Simulation summary

At the r2SCAN level, Ca3Ni4P4 (calcium nickel phosphide) in #71 shows an elastic constant (C44) of 62.4 GPa, an elastic constant (C55) of 65.8 GPa and an elastic constant (C66) of 52.2 GPa. At the r2SCAN level, Cs3Cu8Se6 (cesium copper selenide) in #12 shows an elastic constant (C44) of 12.2 GPa, an elastic constant (C55) of 11.6 GPa, an elastic constant (C66) of 19.2 GPa, an elastic constant (C15) of 2.6 GPa, an elastic constant (C25) of 0.7 GPa and an elastic constant (C35) of 3.2 GPa. At the r2SCAN level, WP4 (tungsten phosphide) in #15 shows an elastic constant (C44) of 66.0 GPa, an elastic constant (C55) of 85.6 GPa, an elastic constant (C66) of 173 GPa, an elastic constant (C15) of 13.6 GPa, an elastic constant (C25) of -13.8 GPa and an elastic constant (C35) of 30.4 GPa. According to r2SCAN, RhGeTe in #14 has an elastic constant (C46) of -22.9 GPa. According to r2SCAN, SrAuScS3 (strontium gold scandium sulfide) in #11 has an elastic constant (C44) of 20.9 GPa, an elastic constant (C55) of 16.2 GPa, an elastic constant (C66) of 52.6 GPa, an elastic constant (C15) of -10.1 GPa, an elastic constant (C25) of 2.3 GPa and an elastic constant (C35) of -6.3 GPa. According to r2SCAN, La2InRhO6 (lanthanum indium rhodium oxide) in #14 has an elastic constant (C11) of 245 GPa, an elastic constant (C12) of 160 GPa, an elastic constant (C13) of 127 GPa, an elastic constant (C22) of 233 GPa, an elastic constant (C23) of 123 GPa and an elastic constant (C33) of 274 GPa. At the r2SCAN level, TiNi3-type ThPd3 in #194 shows an elastic constant (C11) of 233 GPa, an elastic constant (C12) of 109 GPa, an elastic constant (C13) of 112 GPa, an elastic constant (C33) of 213 GPa and an elastic constant (C44) of 45.2 GPa. According to r2SCAN, Li6Zn3(BO3)4 in P-1 has an elastic constant (C44) of 43.5 GPa, an elastic constant (C55) of 58.6 GPa, an elastic constant (C66) of 38.8 GPa, an elastic constant (C14) of -16.6 GPa, an elastic constant (C15) of 2.9 GPa and an elastic constant (C16) of 4.3 GPa. At the r2SCAN level, Li4FeN2 (lithium iron nitride) in #2 shows an elastic constant (C44) of 44.8 GPa, an elastic constant (C55) of 27.5 GPa, an elastic constant (C66) of 19.7 GPa, an elastic constant (C14) of 3.6 GPa, an elastic constant (C15) of 1.9 GPa and an elastic constant (C16) of 0.7 GPa. At the r2SCAN level, intermetallic MnNi2Au in #123 shows an elastic constant (C11) of 250 GPa, an elastic constant (C12) of 129 GPa, an elastic constant (C13) of 137 GPa, an elastic constant (C33) of 226 GPa, an elastic constant (C44) of 113 GPa and an elastic constant (C66) of 99.1 GPa. According to r2SCAN, SrLaCuGaO5 in #8 has an elastic constant (C44) of 53.0 GPa, an elastic constant (C55) of 56.9 GPa, an elastic constant (C66) of 53.1 GPa, an elastic constant (C15) of -7.6 GPa, an elastic constant (C25) of 7.1 GPa and an elastic constant (C35) of -3.8 GPa. According to r2SCAN, Ba2AuAl6Si4 (barium gold aluminum silicide) in #166 has an elastic constant (C11) of 133 GPa, an elastic constant (C12) of 38.2 GPa, an elastic constant (C13) of 35.9 GPa, an elastic constant (C33) of 124 GPa, an elastic constant (C44) of 35.4 GPa and an elastic constant (C14) of 13.6 GPa. According to r²SCAN+rVV10, PtTe2 in Cmcm has an elastic constant (C11) of 181 GPa, an elastic constant (C12) of 58.5 GPa, an elastic constant (C13) of 26.3 GPa, an elastic constant (C22) of 77.3 GPa, an elastic constant (C23) of 26.0 GPa and an elastic constant (C33) of 179 GPa. At the r2SCAN level, LaYIrO6 (lanthanum yttrium iridium oxide) in #163 shows an elastic constant (C11) of 226 GPa, an elastic constant (C12) of 123 GPa, an elastic constant (C13) of 98.2 GPa, an elastic constant (C33) of 126 GPa, an elastic constant (C44) of 56.8 GPa and an elastic constant (C15) of 11.7 GPa. At the r2SCAN level, Sr3Pt2Si4 (strontium platinum silicide) in #12 shows an elastic constant (C44) of 45.9 GPa, an elastic constant (C55) of 63.5 GPa, an elastic constant (C66) of 43.3 GPa, an elastic constant (C15) of -10.1 GPa, an elastic constant (C25) of -20.0 GPa and an elastic constant (C35) of -28.2 GPa. According to r2SCAN, intermetallic Y8RhPt5 in #82 has an elastic constant (C16) of -1.1 GPa.